Computed values

1. Pb2ZrTiO6 (space group P4mm), Co on Zr's site, in the growth that favours it most: r2SCAN with HSE06 band edges (remark: further charges may be stable) charge-state -3 formation energy (E_F at the VB maximum) 7.01 eV
2. TiAs2O7 (space group C2/c), O vacancy, site 8f at 0.24 0.01 0.92, in the growth that favours it most: r2SCAN with HSE06 band edges (remark: further charges may be stable) charge-state +2 formation energy (E_F at the VB maximum) -3.92 eV, charge-state +1 formation energy (E_F at the VB maximum) -0.90 eV, charge-state 0 formation energy (E_F at the VB maximum) 0.52 eV